Computed values

[r2SCAN meta-GGA] Au6GaSn2 in C2/m, monoclinic: unit cell volume (Z = 2) = 384.3 Å³
[r2SCAN meta-GGA] Ba2CdSeO6 in Fm-3m, cubic: unit cell volume = 546.1 Å³, number of formula units Z = 4
[DFT (PBEsol)] Ba6ZrO8 in Fm-3m: unit cell volume = 1215 Å³, number of formula units Z = 4, volume per atom = 20.25 Å³
[DFT (PBE)] Ti2ON in P4/mmm, tetragonal: unit cell volume (Z = 1) = 38.72 Å³
[DFT (PBEsol)] Ti6Ga2C in P4/mmm: unit cell volume = 132.6 Å³, number of atoms in the cell = 9, volume per atom = 14.73 Å³
[SevenNet-l3i5 (machine-learned potential)] gallium monoarsenide (GaAs) in P6_3/mmc, hexagonal: unit cell volume (4 atoms) = 79.58 Å³, volume per atom = 19.90 Å³
[r2SCAN+U+rVV10] Li2MnBr6 in P-31m: unit cell volume = 225.6 Å³, number of formula units Z = 1, volume per atom = 25.07 Å³
[DFT (PBEsol)] Nb2CuRh in C2/m: unit cell volume (Z = 6) = 357.3 Å³
[r2SCAN meta-GGA] Zr2HfN3 in P-3m1, trigonal: unit cell volume (6 atoms) = 71.44 Å³, volume per atom = 11.91 Å³
[r2SCAN meta-GGA] GaScIn2N4 in I-4m2: unit cell volume = 186.5 Å³, number of atoms in the cell = 16
[MACE-MPA-0 (machine-learned potential)] BaGeO3 in P212121: unit cell volume = 355.8 Å³, number of atoms in the cell = 20, volume per atom = 17.79 Å³
[DFT (PBEsol)] ordered YSc1.5In0.5N3 in P3m1, trigonal: unit cell volume (12 atoms) = 149.3 Å³
[DFT (PBE)] RbGdTiO4 in P4/nmm: unit cell volume (Z = 2) = 205.2 Å³
[r2SCAN+rVV10] YZr4N4 in I4/m, tetragonal: unit cell volume (Z = 2) = 250.6 Å³
[DFT (PBE)] Na3LiF4 in Pm-3m, cubic: unit cell volume = 97.53 Å³, number of formula units Z = 1
[LAK] Ta3Ru in Fm-3m, cubic: unit cell volume (16 atoms) = 278.3 Å³